Calculated properties

r²SCAN with spin–orbit coupling predicts that TlPt2Se3 in P-3m1 (remark: The undoped crystal's own electrons and holes change the coefficient by 10 μV/K or more up to 10¹⁸ per cm³ at 600 K and up to 10¹⁹ at 900 K, and the second set's often at heavier doping and lower temperature too. Those values hang on the gap, and on giving electrons and holes the same relaxation time. r2SCAN usually makes a gap too narrow. HSE06 gives these bands a gap of 0.92 eV) has an intrinsic Seebeck coefficient at 600 K of 56 uV/K and an intrinsic Seebeck coefficient at 900 K of 22 uV/K.